Computed values

C<sub>16</sub>H<sub>30</sub>Si<sub>2</sub> (space group P-1, #2), at p = 2 GPa / TASK / hole mass (harmonic mean over directions) 2.362 m_e
HfRuBr<sub>6</sub> (space group P-31m, #162) / r²SCAN+D3(BJ) (remark: doubtful) / hole mass (harmonic mean over directions) 6.972 m_e
NaCu<sub>7</sub>O<sub>4</sub> (space group C2/m, #12) / AM05 / hole mass (harmonic mean over directions) 1.043 m_e
CuCdScS<sub>3</sub> (space group Cm, #8) / TASK (remark: doubtful) / hole mass (harmonic mean over directions) 1.745 m_e
Sr4SeTe3 (space group Cmmm) / DFT-PBEsol / hole mass (harmonic mean over directions) 0.367 m_e / shear modulus (Hill average) 23.36 GPa / Young's modulus (Hill average) 58.09 GPa / Poisson's ratio (Hill average) 0.243 / longitudinal speed of sound in a polycrystal 3.751 km/s
C<sub>2</sub>H<sub>12</sub>Al<sub>2</sub>N<sub>2</sub> (space group P2<sub>1</sub>/c, #14) / r²SCAN+D4+SOC / hole mass (harmonic mean over directions) 1.752 m_e
BaPdSeS (space group P21/m) / optPBE-vdW (remark: doubtful: the gap is so narrow that the bands may be inverted) / hole mass (harmonic mean over directions) 1.591 m_e
NaScAg<sub>2</sub>Cl<sub>6</sub> (space group R3, #146), at p = 6 GPa / DFT (LDA) (remark: doubtful) / hole mass (harmonic mean over directions) 2.439 m_e
TiO<sub>2</sub>(B), under uniaxial strain of -0.5% in the [100] direction / DFT-r2SCAN / hole mass (harmonic mean over directions) 3.766 m_e / energy relative to the unstrained cell 0.232 meV/atom / uniaxial stress, positive in tension -1.082 GPa [experiment: unstrained TiO2 (anatase, I41/amd): hole mass 0.8 m_e]
Na<sub>2</sub>ScH<sub>5</sub> (space group P4/mmm, #123) / AM05 / hole mass (harmonic mean over directions) 0.859 m_e
C<sub>18</sub>H<sub>14</sub>O<sub>2</sub>S<sub>2</sub> (space group P-1, #2), at p = 4 GPa / rev-vdW-DF2 (remark: doubtful) / hole mass (harmonic mean over directions) 1.244 m_e
Li<sub>2</sub>HgPbO<sub>4</sub> (space group I-42m, #121) / DFT-PBEsol (remark: doubtful: the gap is so narrow that the bands may be inverted) / hole mass (harmonic mean over directions) 2.386 m_e
Tl<sub>2</sub>TaSBr<sub>5</sub> (space group I4mm, #107) / DFT-HSE06 (remark: doubtful) / hole mass (harmonic mean over directions) 1.513 m_e
MgCdTe2 (space group Amm2) / r²SCAN+D3(BJ) / hole mass (harmonic mean over directions) 0.556 m_e
RbAuF<sub>6</sub> (space group R-3, #148) / DFT-PBEsol / hole mass (harmonic mean over directions) 4.538 m_e / shear modulus (Hill average) 7.56 GPa / Young's modulus (Hill average) 19.41 GPa / elastic constant C11 27.63 GPa / elastic constant C12 9.30 GPa
Pb<sub>3</sub>Si<sub>3</sub>N<sub>8</sub> (space group P-6, #174) / DFT-r2SCAN (remark: doubtful) / hole mass (harmonic mean over directions) 1.489 m_e
C<sub>6</sub>H<sub>14</sub>O<sub>5</sub> (space group C2, #5), at p = 1.5 GPa / r²SCAN+rVV10 / hole mass (harmonic mean over directions) 2.104 m_e
beta-Co2As2O7 (space group C2/m) / HISS (remark: doubtful) / hole mass (harmonic mean over directions) 3.847 m_e
AlPSe<sub>3</sub> (space group R3, #146), atomically thin sheet, 1 monolayer / DFT (LDA) / hole mass (harmonic mean over directions) 0.333 m_e
YK<sub>2</sub>BiSeS<sub>3</sub> (space group Pm, #6) / HLE17 (remark: doubtful) / hole mass (harmonic mean over directions) 0.800 m_e
CdHgZn<sub>2</sub>Se<sub>4</sub> (space group P-42m, #111) / GLLB-SC / hole mass (harmonic mean over directions) 0.173 m_e
GaAl<sub>4</sub>N<sub>5</sub> (space group I4/m, #87) / DFT-PBEsol (remark: doubtful) / hole mass (harmonic mean over directions) 0.586 m_e
K<sub>2</sub>PbF<sub>2</sub>I<sub>4</sub> (space group I4/mmm, #139) / DFT-r2SCAN / hole mass (harmonic mean over directions) 0.798 m_e
Ga<sub>7</sub>P<sub>3</sub>As<sub>4</sub> (space group R3m, #160) / BLYP / hole mass (harmonic mean over directions) 0.145 m_e